{"compound": "ScY4Te5", "space_group": "I4/mmm, tetragonal", "method": "r2SCAN+rVV10", "reflectivity for light of wavelength 450 nm [%]": 22, "reflectivity for light of wavelength 550 nm [%]": 16, "reflectivity for light of wavelength 633 nm [%]": 31, "reflectivity for light of wavelength 650 nm [%]": 35}
{"compound": "AgNiSrGe", "space_group": "P4/nmm, tetragonal", "method": "r²SCAN", "reflectivity for light of wavelength 450 nm [%]": 42, "reflectivity for light of wavelength 550 nm [%]": 54, "reflectivity for light of wavelength 633 nm [%]": 59, "reflectivity for light of wavelength 650 nm [%]": 59}
{"compound": "Zn3Rh4V", "space_group": "Pmmm, orthorhombic", "method": "r²SCAN", "reflectivity for light of wavelength 450 nm [%]": 59, "reflectivity for light of wavelength 550 nm [%]": 61, "reflectivity for light of wavelength 633 nm [%]": 62, "reflectivity for light of wavelength 650 nm [%]": 61}
{"compound": "L12 PtPd3", "method": "r²SCAN", "reflectivity for light of wavelength 450 nm [%]": 69, "reflectivity for light of wavelength 550 nm [%]": 72, "reflectivity for light of wavelength 633 nm [%]": 76, "reflectivity for light of wavelength 650 nm [%]": 76}
{"compound": "ZnPd4Ba2Sb3", "space_group": "P-4m2, tetragonal", "method": "r²SCAN", "reflectivity for light of wavelength 450 nm [%]": 31, "reflectivity for light of wavelength 550 nm [%]": 46, "reflectivity for light of wavelength 633 nm [%]": 60, "reflectivity for light of wavelength 650 nm [%]": 59}
{"compound": "InZnMgCa", "space_group": "F-43m, cubic", "method": "r²SCAN", "reflectivity for light of wavelength 450 nm [%]": 54, "reflectivity for light of wavelength 550 nm [%]": 77, "reflectivity for light of wavelength 633 nm [%]": 78, "reflectivity for light of wavelength 650 nm [%]": 78}
{"compound": "Sn7Zr10", "space_group": "P-31m, trigonal", "method": "r²SCAN", "reflectivity for light of wavelength 450 nm [%]": 44, "reflectivity for light of wavelength 550 nm [%]": 46, "reflectivity for light of wavelength 633 nm [%]": 48, "reflectivity for light of wavelength 650 nm [%]": 48}
{"compound": "GaRhY", "space_group": "Pnma, orthorhombic", "method": "r²SCAN", "reflectivity for light of wavelength 450 nm [%]": 52, "reflectivity for light of wavelength 550 nm [%]": 52, "reflectivity for light of wavelength 633 nm [%]": 54, "reflectivity for light of wavelength 650 nm [%]": 55}
{"compound": "ZnZr4Sc5", "space_group": "P4/mmm, tetragonal", "method": "r²SCAN", "reflectivity for light of wavelength 450 nm [%]": 51, "reflectivity for light of wavelength 550 nm [%]": 51, "reflectivity for light of wavelength 633 nm [%]": 53, "reflectivity for light of wavelength 650 nm [%]": 53}
{"compound": "Ga2CuPt4La", "space_group": "R-3m, rhombohedral", "method": "r²SCAN", "reflectivity for light of wavelength 450 nm [%]": 51, "reflectivity for light of wavelength 550 nm [%]": 57, "reflectivity for light of wavelength 633 nm [%]": 66, "reflectivity for light of wavelength 650 nm [%]": 66}
{"compound": "Ti3Ir2Pd", "space_group": "P4/mmm", "method": "r²SCAN", "reflectivity for light of wavelength 450 nm [%]": 51, "reflectivity for light of wavelength 550 nm [%]": 52, "reflectivity for light of wavelength 633 nm [%]": 50, "reflectivity for light of wavelength 650 nm [%]": 51}
{"compound": "VTi5C6", "space_group": "C2/m, monoclinic", "method": "r²SCAN", "reflectivity for light of wavelength 450 nm [%]": 52, "reflectivity for light of wavelength 550 nm [%]": 48, "reflectivity for light of wavelength 633 nm [%]": 48, "reflectivity for light of wavelength 650 nm [%]": 48}
{"compound": "Zn4AgMn", "space_group": "P4/mmm, tetragonal", "method": "r²SCAN", "reflectivity for light of wavelength 450 nm [%]": 67, "reflectivity for light of wavelength 550 nm [%]": 60, "reflectivity for light of wavelength 633 nm [%]": 64, "reflectivity for light of wavelength 650 nm [%]": 64}
{"compound": "AlCo3Y2", "space_group": "P63/mmc, hexagonal", "method": "r²SCAN", "reflectivity for light of wavelength 450 nm [%]": 57, "reflectivity for light of wavelength 550 nm [%]": 56, "reflectivity for light of wavelength 633 nm [%]": 58, "reflectivity for light of wavelength 650 nm [%]": 58}
{"compound": "Sn4Ag2Na3", "space_group": "C2/m, monoclinic", "method": "r²SCAN", "reflectivity for light of wavelength 450 nm [%]": 60, "reflectivity for light of wavelength 550 nm [%]": 57, "reflectivity for light of wavelength 633 nm [%]": 51, "reflectivity for light of wavelength 650 nm [%]": 51}
{"compound": "Bi3Pd4Ba2Li", "space_group": "P-4m2, tetragonal", "method": "r2SCAN+rVV10", "reflectivity for light of wavelength 450 nm [%]": 39, "reflectivity for light of wavelength 550 nm [%]": 43, "reflectivity for light of wavelength 633 nm [%]": 49, "reflectivity for light of wavelength 650 nm [%]": 49}